DFT results

Compound & Symmetry & Method & Result \\
\hline
LaAg3Zn & I4mm & r2SCAN & colour CIELAB (L*) 84; colour CIELAB (a*) 6; colour CIELAB (b*) 4; colour CIELAB (C*) 7 \\
Li4CeCu3F12 & Im-3 & r2SCAN+U & colour CIELAB (L*) 29; colour CIELAB (a*) -1; colour CIELAB (b*) -1; colour CIELAB (C*) 1 \\
V3S4 & C2/m & r2SCAN & colour CIELAB (L*) 63; colour CIELAB (a*) 2; colour CIELAB (b*) 1; colour CIELAB (C*) 2 \\
LuFe2Si2 & I4/mmm & r2SCAN & colour CIELAB (L*) 74; colour CIELAB (a*) -2; colour CIELAB (b*) 7; colour CIELAB (C*) 7 \\
Ba2Tb2Co4O11 & P2 & r2SCAN+U & colour CIELAB (L*) 53; colour CIELAB (a*) 2; colour CIELAB (b*) -3; colour CIELAB (C*) 4 \\
Sc4SnC2Sb & P-6m2 & r2SCAN & colour CIELAB (L*) 78; colour CIELAB (a*) 0.00; colour CIELAB (b*) 8; colour CIELAB (C*) 8 \\
NbPd2Ge3 & Pmc21 & r2SCAN & colour CIELAB (L*) 76; colour CIELAB (a*) 0.00; colour CIELAB (b*) 2; colour CIELAB (C*) 2 \\
Ca2Pd4SbAs3 & P-4m2 & r2SCAN & colour CIELAB (L*) 77; colour CIELAB (a*) 4; colour CIELAB (b*) 29; colour CIELAB (C*) 29 \\
LaMn4P12 & Im-3 & r2SCAN & colour CIELAB (L*) 74; colour CIELAB (a*) -3; colour CIELAB (b*) -2; colour CIELAB (C*) 4 \\
Sr2Ag4In5 & Immm & r2SCAN & colour CIELAB (L*) 87; colour CIELAB (a*) -1; colour CIELAB (b*) 2; colour CIELAB (C*) 2 \\
NbNiP & Pnma & r2SCAN & colour CIELAB (L*) 76; colour CIELAB (a*) 1; colour CIELAB (b*) 0.00; colour CIELAB (C*) 1 \\
ScHfPt4Ge2 & Amm2 & r2SCAN & colour CIELAB (L*) 76; colour CIELAB (a*) -2; colour CIELAB (b*) 0.00; colour CIELAB (C*) 2 \\
Hf2Si & P-62m & r2SCAN & colour CIELAB (L*) 81; colour CIELAB (a*) -5; colour CIELAB (b*) 13; colour CIELAB (C*) 14 \\
Sc3Mg3Rh2 & P-62m & r2SCAN & colour CIELAB (L*) 79; colour CIELAB (a*) -1; colour CIELAB (b*) 6; colour CIELAB (C*) 6 \\
Zr4NbZn3 & P4/mmm & r2SCAN & colour CIELAB (L*) 78; colour CIELAB (a*) -1; colour CIELAB (b*) 0.00; colour CIELAB (C*) 1 \\
Ba2Au4Ga3Sn & P-4m2 & r2SCAN & colour CIELAB (L*) 85; colour CIELAB (a*) -1; colour CIELAB (b*) 5; colour CIELAB (C*) 5 \\
ZnIn2Bi & P4/mmm & r2SCAN+rVV10 & colour CIELAB (L*) 95; colour CIELAB (a*) 1; colour CIELAB (b*) 0.00; colour CIELAB (C*) 1 \\
Tb3Zn11 & Immm & r2SCAN & colour CIELAB (L*) 80; colour CIELAB (a*) 4; colour CIELAB (b*) -1; colour CIELAB (C*) 4 \\
Fe7Al2 & P-3m1 & r2SCAN & colour CIELAB (L*) 79; colour CIELAB (a*) 1; colour CIELAB (b*) 5; colour CIELAB (C*) 5 \\
Sc2TaFe & P4mm & r2SCAN & colour CIELAB (L*) 75; colour CIELAB (a*) 2; colour CIELAB (b*) -2; colour CIELAB (C*) 2 \\
CaAg2In & Fm-3m & r2SCAN & colour CIELAB (L*) 91; colour CIELAB (a*) -3; colour CIELAB (b*) 7; colour CIELAB (C*) 7 \\
Ba2Ag4Sn3Sb & P-4m2 & r2SCAN & colour CIELAB (L*) 69; colour CIELAB (a*) 11; colour CIELAB (b*) -7; colour CIELAB (C*) 13 \\
FeB-type TiSi & Pnma & r2SCAN & colour CIELAB (L*) 76; colour CIELAB (a*) 1; colour CIELAB (b*) 4; colour CIELAB (C*) 4 \\
Au2In3 & P63/mmc & r2SCAN & colour CIELAB (L*) 91; colour CIELAB (a*) -2; colour CIELAB (b*) 1; colour CIELAB (C*) 2 \\
SrCaAgAu & F-43m & r2SCAN & colour CIELAB (L*) 71; colour CIELAB (a*) -2; colour CIELAB (b*) -11; colour CIELAB (C*) 11 \\
MnNi2 & Cmcm & r2SCAN & colour CIELAB (L*) 80; colour CIELAB (a*) 1; colour CIELAB (b*) 2; colour CIELAB (C*) 2 \\
AgZn5Al2 & Pbam & r2SCAN & colour CIELAB (L*) 93; colour CIELAB (a*) 4; colour CIELAB (b*) 8; colour CIELAB (C*) 9 \\
TbIr2Si2 & I4/mmm & r2SCAN & colour CIELAB (L*) 74; colour CIELAB (a*) 4; colour CIELAB (b*) 3 \\
Mg2Pd2Zn3 & C2/m & r2SCAN & colour CIELAB (L*) 81; colour CIELAB (a*) 2; colour CIELAB (b*) 3; colour CIELAB (C*) 3 \\
LaIrCN & P4/nmm & r2SCAN & colour CIELAB (L*) 64; colour CIELAB (a*) -1; colour CIELAB (b*) -10; colour CIELAB (C*) 10 \\
In & R-3m & r2SCAN & colour CIELAB (L*) 93; colour CIELAB (a*) -5; colour CIELAB (b*) 1; colour CIELAB (C*) 5 \\
Ag3Al4 & R3m & r2SCAN & colour CIELAB (L*) 92; colour CIELAB (a*) -1; colour CIELAB (b*) -1; colour CIELAB (C*) 1 \\